{"compound": "tetragonal RhCoRu2Hf8", "space_group": "I4/mmm", "method": "r2SCAN", "remark": "another spin order may be lower", "total spin moment [μB per formula unit]": 1.07}
{"compound": "SrAu2Hg", "space_group": "Fm-3m", "method": "r2SCAN", "total spin moment [μB per formula unit]": 0.00}
{"compound": "Cr3Te2Se2", "space_group": "P-3m1", "method": "r2SCAN+rVV10", "remark": "the magnetic order is undecided", "total spin moment [μB per formula unit]": 10.00}
{"compound": "Y3MnAu5", "space_group": "R-3", "method": "PBE", "remark": "other calculations of this phase find no net moment", "total spin moment [μB per formula unit]": 4.02}
{"compound": "tetragonal Pd6FeMn", "space_group": "P4/mmm", "method": "PBE", "total spin moment [μB per formula unit]": 8.85}
{"compound": "triclinic barium hexatitanate (BaTi6O13)", "space_group": "P-1", "method": "r2SCAN+U", "total spin moment [μB per formula unit]": 0.00}
{"compound": "trigonal MgCdC2O6", "space_group": "P-31c", "method": "r2SCAN", "total spin moment [μB per formula unit]": 0.00}
{"compound": "hexagonal Co6MgGe2Si4", "space_group": "P6/mmm", "method": "PBEsol", "total spin moment [μB per formula unit]": 0.00}
{"compound": "rhombohedral MnTl3Na3Br8", "space_group": "R-3m", "method": "r2SCAN+U+rVV10", "total spin moment [μB per formula unit]": 0.00}
{"compound": "tetragonal Ni9Mn2Li", "space_group": "P4/mmm", "method": "r2SCAN", "total spin moment [μB per formula unit]": 12.50}
{"compound": "tetragonal Al4NiFeRu2", "space_group": "P4mm", "method": "HSEsol", "remark": "another spin order may be lower", "total spin moment [μB per formula unit]": 2.53}
{"compound": "B2 FeCo", "space_group": "Pm-3m", "method": "LDA", "total spin moment [μB per formula unit]": 4.29}